First-principles data

| formula | space group | functional | remark | calculated band gap including spin-orbit coupling [eV] |
|---|---|---|---|---|
| Ga9Pt2Tb3 | Immm, #71 | r2SCAN | 4f levels left out | 0.00 |